DFT results

Within r2SCAN, HoCo2Si2 (I4/mmm, no. 139) is found to have a superconducting transition temperature for μ* = 0.10 without 4f moments of 0.00 K and a superconducting transition temperature for μ* = 0.16 without 4f moments of 0.00 K.